TlBa$_{2}$MnCl$_{8}$ (P$\bar{1}$, triclinic) by r2SCAN+U+rVV10 → effective density of valence states at 300 K 3.8e+20 per cm³, distance to the next valence band of its spin 0.05 eV, distance to the valence top of the other spin 0.02 eV
CoRhF$_{6}$ (C2, monoclinic) by r2SCAN+U → effective density of valence states at 300 K 6.6e+20 per cm³, distance to the next valence band of its spin 0.03 eV, distance to the valence top of the other spin 0.25 eV
Na$_{2}$CeScSe$_{4}$ (P2/m, monoclinic) by r2SCAN+rVV10 → effective density of valence states at 300 K 1.3e+21 per cm³, distance to the next valence band of its spin 1.48 eV, distance to the valence top of the other spin 1.50 eV
Tl$_{4}$Y$_{3}$NpSe$_{8}$ (R$\bar{3}$m, rhombohedral) by r2SCAN+rVV10 → effective density of valence states at 300 K 5e+19 per cm³, distance to the next valence band of its spin 0.00 eV, distance to the valence top of the other spin 0.26 eV
Li$_{3}$Fe$_{3}$O$_{8}$ (C2/m, monoclinic) by r2SCAN+U → effective density of valence states at 300 K 4.1e+19 per cm³, distance to the next valence band of its spin 0.20 eV, distance to the valence top of the other spin 0.57 eV
ZnNbF$_{6}$ (C2/m, monoclinic) by r2SCAN → effective density of valence states at 300 K 9.6e+20 per cm³
RbAgTcF6 (P-31c) by r2SCAN → effective density of valence states at 300 K 1.4e+21 per cm³, distance to the next valence band of its spin 0.00 eV, distance to the valence top of the other spin 0.84 eV